{"compound": "Sr2Ga2Al", "space_group": "C2/m", "method": "GGA-PBEsol", "conventional cell volume [Å³]": 518.5, "number of formula units Z": 4}
{"compound": "tetragonal YOCl", "space_group": "P4/nmm", "method": "r2SCAN+D4", "unit-cell volume (6 atoms) [Å³]": 100.4}
{"compound": "Cd4SeSTe2", "space_group": "P2/m", "method": "GGA-PBEsol", "unit cell volume [Å³]": 191.5, "number of formula units Z": 1}
{"compound": "MnCu5Zn8", "space_group": "C2", "method": "r²SCAN", "unit cell volume (Z = 2) [Å³]": 378.0}
{"compound": "Li2Zn2AsP", "space_group": "P-4m2", "method": "LDA", "volume of the unit cell [Å³]": 92.57, "number of atoms in the cell": 6}
{"compound": "double perovskite Ba2YSbO6", "method": "r²SCAN", "volume of the conventional unit cell (Z = 4) [Å³]": 600.0, "volume per atom [Å³]": 15.00}
{"compound": "Zn3Al2", "space_group": "I4/mmm", "method": "PET-OMAD-S (machine-learned potential)", "cell volume V (Z = 2) [Å³]": 150.3}
{"compound": "BaMg2Sb2", "space_group": "Fddd", "method": "r²SCAN", "conventional cell volume (40 atoms) [Å³]": 1332, "volume per atom [Å³]": 33.30}
{"compound": "ScIn2AlO6", "space_group": "Cm", "method": "MACE-MPA-0 (machine-learned potential)", "unit cell volume [Å³]": 243.9, "number of atoms in the cell": 20}
{"compound": "TaV2Nb2Si10", "space_group": "I4/mmm", "method": "GGA-PBEsol", "unit cell volume (Z = 2) [Å³]": 411.0}
{"compound": "Mg2ZnO3", "space_group": "P4/mmm", "method": "rev-vdW-DF2", "unit-cell volume [Å³]": 186.0, "number of atoms in the cell": 12}
{"compound": "AlB2-type TiB2", "space_group": "P6/mmm", "method": "SevenNet-0 (machine-learned potential)", "unit cell volume [Å³]": 25.77, "number of atoms in the cell": 3}